SnS2 (space group R-3m); r2SCAN+rVV10; depth of the monolayer valence band maximum below the vacuum level 7.11 eV; χ (monolayer) 5.16 eV; monolayer thickness t (top to bottom atomic plane) 2.93 Å; layer strain upon isolation from the bulk -0.2 %; stacking period per layer in the parent crystal 5.99 Å; closest interlayer contact distance 3.69 Å